C4H3BrN2 (space group P21/c)
functional: PET-MAD-S 1.6+D3(BJ) (machine-learned potential)
unit cell volume: 483.6 Å³
number of formula units Z: 4

Cs4SnPb3I12 (space group No. 6)
functional: PET-OMat-S (machine-learned potential)
unit cell volume (Z = 1): 963.9 Å³

TlPb2LaSnSe4S (space group No. 160)
functional: r²SCAN
unit cell volume (hexagonal axes): 900.3 Å³
number of atoms in the cell: 30

Ca3Zn2In (space group No. 123)
functional: r²SCAN
unit cell volume (6 atoms): 154.1 Å³

Ca8Mn15CoSb16 (space group Cm)
functional: r2SCANh
unit cell volume (80 atoms): 2134 Å³

rock salt LaP (space group No. 225)
functional: rev-vdW-DF2
unit cell volume (8 atoms): 218.3 Å³

TiFe2Zn20 (space group Fd-3m)
functional: r2SCAN-L
unit cell volume: 2608 Å³
number of formula units Z: 8

Ge2BiSbTe5 (space group No. 160)
functional: optB88-vdW
unit cell volume (hexagonal axes, 27 atoms): 901.8 Å³
volume per atom: 33.40 Å³

Ge2Sb2Te3S2 (space group No. 8)
functional: r²SCAN
unit cell volume (Z = 2): 528.7 Å³

TiFeBe2Ge (space group No. 139)
functional: r²SCAN
unit cell volume (Z = 4): 238.8 Å³

HgZn2O3 (space group No. 156)
functional: DFT-LDA
unit cell volume: 77.78 Å³
number of atoms in the cell: 6

YTiPt6 (space group No. 123)
functional: r²SCAN
unit cell volume: 128.9 Å³
number of formula units Z: 1